First-principles data

Task: estimate the r2SCAN meta-GGA result for HfTiCSb (P63mc).
Answer: bare plasma frequency ωpl 4.85 eV, root-mean-square Fermi velocity 5.21 ×10⁵ m/s, electrical resistivity times electron MFP 11.3 ×10⁻¹⁶ Ω m², lowest Drude plasma frequency 4.00 eV, maximum Drude plasma frequency 5.22 eV and resistivity × MFP along the best axis 9.59 ×10⁻¹⁶ Ω m²

Task: estimate the r2SCAN meta-GGA result for ZrNi12Al3 (P4/mmm).
Answer: bare plasma frequency ωpl 2.85 eV, root-mean-square Fermi velocity 2.47 ×10⁵ m/s, electrical resistivity times electron MFP 19.3 ×10⁻¹⁶ Ω m², lowest Drude plasma frequency 2.11 eV, maximum Drude plasma frequency 3.15 eV and resistivity × MFP along the best axis 15.7 ×10⁻¹⁶ Ω m²

Q: What does r2SCAN meta-GGA give for Ca3PdPt8 (R-3m)?
A: The bare plasma frequency ωpl is 3.50 eV, the root-mean-square Fermi velocity is 3.76 ×10⁵ m/s, the electrical resistivity times electron MFP is 17.4 ×10⁻¹⁶ Ω m², the lowest Drude plasma frequency is 2.35 eV, the maximum Drude plasma frequency is 3.96 eV and the resistivity × MFP along the best axis is 14.2 ×10⁻¹⁶ Ω m².

Q: What does r2SCAN meta-GGA give for Pt4B3 (C2/c)?
A: The bare plasma frequency ωpl is 4.63 eV, the root-mean-square Fermi velocity is 6.49 ×10⁵ m/s, the electrical resistivity times electron MFP is 15.9 ×10⁻¹⁶ Ω m², the lowest Drude plasma frequency is 3.25 eV, the maximum Drude plasma frequency is 5.28 eV and the resistivity × MFP along the best axis is 13.0 ×10⁻¹⁶ Ω m².

Task: estimate the r2SCAN meta-GGA result for Mg4PdAgAu2 (R-3m).
Answer: bare plasma frequency ωpl 6.95 eV, root-mean-square Fermi velocity 11.2 ×10⁵ m/s, electrical resistivity times electron MFP 12.0 ×10⁻¹⁶ Ω m², lowest Drude plasma frequency 5.97 eV, maximum Drude plasma frequency 7.39 eV and resistivity × MFP along the best axis 10.8 ×10⁻¹⁶ Ω m²

Task: estimate the r2SCAN meta-GGA result for Pd6GaBi (P4/mmm).
Answer: bare plasma frequency ωpl 2.09 eV, root-mean-square Fermi velocity 3.10 ×10⁵ m/s, electrical resistivity times electron MFP 41.3 ×10⁻¹⁶ Ω m², lowest Drude plasma frequency 2.02 eV, maximum Drude plasma frequency 2.13 eV and resistivity × MFP along the best axis 39.8 ×10⁻¹⁶ Ω m²

Q: What does r2SCAN meta-GGA give for BaIrIn2 (Cmcm)?
A: The bare plasma frequency ωpl is 3.59 eV, the root-mean-square Fermi velocity is 5.33 ×10⁵ m/s, the electrical resistivity times electron MFP is 21.7 ×10⁻¹⁶ Ω m², the lowest Drude plasma frequency is 2.55 eV, the maximum Drude plasma frequency is 4.19 eV and the resistivity × MFP along the best axis is 16.8 ×10⁻¹⁶ Ω m².

Q: What does r2SCAN meta-GGA give for PdPt9In2 (P4/mmm)?
A: The bare plasma frequency ωpl is 3.76 eV, the root-mean-square Fermi velocity is 2.91 ×10⁵ m/s, the electrical resistivity times electron MFP is 11.2 ×10⁻¹⁶ Ω m², the lowest Drude plasma frequency is 3.17 eV, the maximum Drude plasma frequency is 4.02 eV and the resistivity × MFP along the best axis is 10.0 ×10⁻¹⁶ Ω m².

Q: What does r2SCAN meta-GGA give for Y2ScAs2 (P4/mbm)?
A: The bare plasma frequency ωpl is 2.20 eV, the root-mean-square Fermi velocity is 2.41 ×10⁵ m/s, the electrical resistivity times electron MFP is 28.2 ×10⁻¹⁶ Ω m², the lowest Drude plasma frequency is 2.12 eV, the maximum Drude plasma frequency is 2.24 eV and the resistivity × MFP along the best axis is 26.9 ×10⁻¹⁶ Ω m².

Task: estimate the r2SCAN meta-GGA result for TaNb6W5 (Immm).
Answer: bare plasma frequency ωpl 7.09 eV, root-mean-square Fermi velocity 6.33 ×10⁵ m/s, electrical resistivity times electron MFP 6.91 ×10⁻¹⁶ Ω m², lowest Drude plasma frequency 6.69 eV, maximum Drude plasma frequency 7.80 eV and resistivity × MFP along the best axis 5.87 ×10⁻¹⁶ Ω m²

Q: What does r2SCAN meta-GGA give for ordered Ba0.5Sr0.5NiP (P-3m1)?
A: The bare plasma frequency ωpl is 4.18 eV, the root-mean-square Fermi velocity is 4.49 ×10⁵ m/s, the electrical resistivity times electron MFP is 15.1 ×10⁻¹⁶ Ω m², the lowest Drude plasma frequency is 0.85 eV, the maximum Drude plasma frequency is 5.08 eV and the resistivity × MFP along the best axis is 10.3 ×10⁻¹⁶ Ω m².

Task: estimate the r2SCAN meta-GGA result for Sr2Rh3ZnSb4 (P-4m2).
Answer: bare plasma frequency ωpl 4.17 eV, root-mean-square Fermi velocity 5.97 ×10⁵ m/s, electrical resistivity times electron MFP 17.7 ×10⁻¹⁶ Ω m², lowest Drude plasma frequency 2.48 eV, maximum Drude plasma frequency 4.80 eV and resistivity × MFP along the best axis 13.6 ×10⁻¹⁶ Ω m²

Task: estimate the r2SCAN meta-GGA result for Nb2Ir2Au (P4/mbm).
Answer: bare plasma frequency ωpl 4.50 eV, root-mean-square Fermi velocity 4.42 ×10⁵ m/s, electrical resistivity times electron MFP 12.1 ×10⁻¹⁶ Ω m², lowest Drude plasma frequency 4.34 eV, maximum Drude plasma frequency 4.79 eV and resistivity × MFP along the best axis 9.21 ×10⁻¹⁶ Ω m²

Q: What does r2SCAN meta-GGA give for Y10Si17 (Imm2)?
A: The bare plasma frequency ωpl is 2.73 eV, the root-mean-square Fermi velocity is 5.46 ×10⁵ m/s, the electrical resistivity times electron MFP is 37.2 ×10⁻¹⁶ Ω m², the lowest Drude plasma frequency is 2.27 eV, the maximum Drude plasma frequency is 3.11 eV and the resistivity × MFP along the best axis is 29.7 ×10⁻¹⁶ Ω m².

Q: What does r2SCAN+rVV10 give for Sc5Se8 (C2/m)?
A: The bare plasma frequency ωpl is 2.03 eV, the root-mean-square Fermi velocity is 3.25 ×10⁵ m/s, the electrical resistivity times electron MFP is 41.0 ×10⁻¹⁶ Ω m², the lowest Drude plasma frequency is 1.63 eV, the maximum Drude plasma frequency is 2.22 eV and the resistivity × MFP along the best axis is 34.7 ×10⁻¹⁶ Ω m².

Task: estimate the r2SCAN meta-GGA result for Pd2Al3 (I4/mmm).
Answer: bare plasma frequency ωpl 6.12 eV, root-mean-square Fermi velocity 9.47 ×10⁵ m/s, electrical resistivity times electron MFP 13.1 ×10⁻¹⁶ Ω m², lowest Drude plasma frequency 5.12 eV, maximum Drude plasma frequency 6.56 eV and resistivity × MFP along the best axis 11.9 ×10⁻¹⁶ Ω m²